[r2SCAN+rVV10] MnNiSe4 (space group P2/m): layer net moment = 2.8 μB per formula unit, layer thickness between outermost nuclei = 2.76 Å, layer spacing in the crystal = 5.35 Å, shortest contact between layers = 3.38 Å